compound	space group	system	theory	remark	result
ordered Ta0.25Nb0.75Ni	I4mm, #107	-	PBEsol	-	density of states within about 0.4 eV of the Fermi level 0.676 states/eV per atom
half-Heusler TbPtSb	-	H interstitial (H_i), defect formation energy minimized over growth conditions	r²SCAN with HSE06 band edges	-	formation energy with Fermi level at valence band top (charge +1) 1.53 eV; formation energy with Fermi level at valence band top (charge -1) 2.03 eV
lanthanum manganese carbide LaMnC2	Amm2, #38	-	r2SCAN	-	nearest neighbours (C–C) 1.41 Å; nearest neighbours (Mn–C) 2.03 Å; nearest neighbours (La–C) 2.77 Å
strontium bismuth gallium oxide SrBiGaO5	C2/c, #15	CB electrons	HSE06 with spin–orbit coupling	-	Seebeck coefficient at 600 K (doping 1e+18 per cm³) -459 μV/K; Seebeck coefficient at 600 K (doping 1e+19 per cm³) -265 μV/K; Seebeck coefficient at 600 K (doping 1e+20 per cm³) -102 μV/K
YSe2	P4/nmm	-	r2SCAN	-	wavelength (dip in reflectance) 480 nm; reflectance (dip in reflectance) 16 %
Co-Ni compound CoNi	C2, #5	-	r2SCAN	-	nearest neighbours (Co–Co) 2.45 Å; nearest neighbours (Ni–Ni) 2.45 Å
Pm-3m ZrIr3(100) on Fm-3m MgO(100)	-	-	r²SCAN+rVV10 with HSE06 band edges	this method failed a lab check: a barrier's change between two metals on one substrate	electron barrier 3.56 eV; hole barrier 3.13 eV
film of aluminum(001) on B-terminated rhenium diboride (0001)	-	-	r²SCAN+rVV10	-	work of separation 2.14 J/m²; work of adhesion (at most twice the metal's surface energy) 2.14 J/m²; contact angle 38 degrees; spacing 1.78 Å
C4H10CuIN2	C2/m, #12	CB electrons	r²SCAN with spin–orbit coupling	-	Seebeck coefficient at 900 K (doping 1e+18 per cm³) -601 μV/K; Seebeck coefficient at 900 K (doping 1e+19 per cm³) -403 μV/K; Seebeck coefficient at 900 K (doping 1e+20 per cm³) -215 μV/K; Seebeck coefficient at 900 K (doping 1e+21 per cm³) -81 μV/K
LaAsTe(100) (Pnma)/AlInN2(010) (Pmc21) [wurtzite (10-10)] heterointerface	-	-	r²SCAN+rVV10 with HSE06 band edges	-	valence offset (film less substrate) 1.67 eV; conduction offset (film less substrate) -0.387 eV
ordered Mg0.25Cd0.5Hg0.25Se	I-42m, #121	-1.2% equibiaxial strain in (001)	PET-MAD-S 1.6 (machine-learned potential)	-	lowest optical phonon at the zone centre (negative if imaginary) 33.17 cm⁻¹
ordered Mg0.5Zn0.5Rh	Fm-3m, #225	-	r2SCAN	-	volume 13.9 Å³ per atom